[r2SCAN] Zr3IrN (space group Cmcm), (110) surface: surface energy per unit area = 2.05 J/m2